Crystal	Symmetry	System	Method	Remark	Result
Sr3Ga11	Immm	-	DFT (r2SCAN)	-	partial DOS of Sr 4d states at EF per eV and Sr atom 0.32; partial DOS of Ga 4s states at EF per eV and Ga atom 0.074; partial DOS of Ga 4p states at EF per eV and Ga atom 0.25
Ca6As2ON	P4/mmm	-	DFT (r2SCAN)	-	occupation n_4s per As atom 1.8; centre of gravity of the occupied As 4s states with respect to the Fermi energy -11.76 eV; occupation n_4p per As atom 4.9; centre of gravity of the occupied As 4p states with respect to the Fermi energy -3.75 eV; occupation n_2p per O atom 5.4; centre of gravity of the occupied O 2p states with respect to the Fermi energy -6.37 eV
Ca3Y2Si3O12	Ia-3d	-	DFT (r2SCAN)	-	electron DOS mass mde 0.68 m_e; effective density of states at the conduction band edge at 300 K 1.4e+19 cm^-3; energy offset of the second conduction band from the first 0.92 eV; hole effective mass 3.8 m_e; hole DOS effective mass 4.2 m_e; effective density of states at the valence band edge at 300 K 2.2e+20 cm^-3
TiTe4	P4/mcc	(110) surface	r2SCAN+rVV10	-	vacuum work function 4.48 eV
KAlF4	P2_1/m	at 300 K	DFT (r2SCAN)	-	median mean free path (MFP) of heat-conducting phonons 3.2 nm; median group velocity vg of the heat carriers 3.0 km/s; median relaxation time of heat-carrying phonons 1.1 ps
HfZr6N7	C2/m	neutral zirconium monovacancy (V_Zr) (site 1 of 3), 28-atom cell, from the pure elements	hybrid DFT (HSE06)	doubtful: it includes the strain energy of another functional's geometry	formation energy 2.88 eV
BiCoC3O3	I4_1/amd	nickel dopant on a cobalt site (Ni_Co)	r2SCAN+rVV10, against HSE06's band edges	-	donor ionization energy ΔED from the conduction band edge 0.87 eV; energy separation between the deepest defect level and the nearest band edge 0.87 eV; peak emission energy Eem of the defect 1.05 eV; classical energy barrier to non-radiative capture at the defect 0.85 eV
Zr3NiO	Cmcm	-	DFT (r2SCAN)	-	reflectance (λ = 450 nm) 47 %; reflectance (λ = 550 nm) 52 %; reflectance (λ = 633 nm) 57 %; reflectance (λ = 650 nm) 57 %